DFT results

1. Li2Fe2O5 [C2/m]: r²SCAN+U total magnetic moment 0.00 μB/formula unit
2. Fe4Pt5Ni7 [Cmm2]: PBEsol (remark: another spin order may be lower) total magnetic moment 19.18 μB/formula unit